crystal  space group  system  functional  remark  result  experimental value
AuNiSi2  P-3m1  -  DFT-r2SCAN  -  calculated band gap with spin-orbit coupling 0.00 eV  -
Ba3SrCa2Mo2O12  P-4m2  -  DFT-HSE06  -  calculated band gap with spin-orbit coupling 3.43 eV  -
Pd2PtZn  P4/mmm  -  DFT-r2SCAN  -  calculated band gap with spin-orbit coupling 0.00 eV  -
Sn2Pd9Ti  P4/mmm  -  DFT-r2SCAN  -  calculated band gap with spin-orbit coupling 0.00 eV  -
Ru4Zr5Hf  P4/mmm  -  DFT-r2SCAN  -  calculated band gap with spin-orbit coupling 0.00 eV  -
Zn2Ir4FeTi  P4/mmm  -  DFT-r2SCAN  -  calculated band gap with spin-orbit coupling 0.00 eV  -
Rh5VTa2  Pbam  -  DFT-r2SCAN  -  calculated band gap with spin-orbit coupling 0.00 eV  -
Y2RhIrGa2  Pmc21  -  DFT-r2SCAN  -  calculated band gap with spin-orbit coupling 0.00 eV  -
GaAu8  Immm  -  DFT-r2SCAN  -  calculated band gap with spin-orbit coupling 0.00 eV  -
Cd0.625Sn0.375Se  P6_3mc  chemically disordered alloy  DFT-HSE06  The cell didn't keep the structure that is given, since its atoms moved up to 2.0 Å from their sites and it was strained by 6%, so its values are those of a distorted form  calculated band gap with spin-orbit coupling 1.51 eV  -
AuGe2Se2  C2/m  -  DFT-HSE06  -  calculated band gap with spin-orbit coupling 0.00 eV  -
V2SnO6  C2/m  -  DFT-r2SCAN  -  calculated band gap with spin-orbit coupling 0.00 eV  -
Ni2BiNa2O6  C2/m  -  r²SCAN+U  -  calculated band gap with spin-orbit coupling 0.00 eV  -
InGaAs2  P-4m2  -  DFT-HSE06  -  calculated band gap with spin-orbit coupling 0.59 eV  Ga0.5In0.5As (alloy, F-43m): band gap 0.72 eV (polycrystal, 300 K, direct, n = 5e16 to 2.5e18 cm-3, photoconductivity)
Hf11ScN16  P2  -  r²SCANh  -  calculated band gap with spin-orbit coupling 2.03 eV; density 12.31 g/cm³; energy above competing phases 134 meV/atom  -
Zn16Sn8Si8BiP31  P1  -  DFT-r2SCAN  -  calculated band gap with spin-orbit coupling 1.12 eV  -